Compound & Symmetry & Theory & Result \\
\hline
Nb2Mn2FeAl & Cmcm & PET-OMat-S (machine-learned potential) & shear modulus (VRH average) 80.70 GPa; E$_{Hill}$ 209.1 GPa; Γ-point frequency of the computational cell's topmost phonon branch 426.7 1/cm; mixing energy relative to Nb$_{2}$Mn$_{3}$Al and Nb$_{2}$Fe$_{3}$Al in the P63/mmc structure 7.173 meV atom⁻¹; ν (Hill average) 0.296; isotropic aggregate V$_{P}$ 6.056 km/s \\
YLuTaAsO8 & I-4m2 & PBEsol & shear modulus (VRH average) 49.52 GPa; E$_{Hill}$ 132.8 GPa; elastic constant C$_{11}$ 238.6 GPa; elastic constant C$_{12}$ 56.89 GPa; elastic constant C$_{13}$ 91.08 GPa \\